Simulation summary

Compound & Space group & Theory & Remark & Net magnetic moment [μB/formula unit] \\
\hline
Sr$_{3}$TiVO$_{7}$ & I4mm, #107 & r2SCAN+U & the magnetic order is undecided & 0.00 \\
InGa2O3N & R3m & HSE06 hybrid DFT & - & 0.00 \\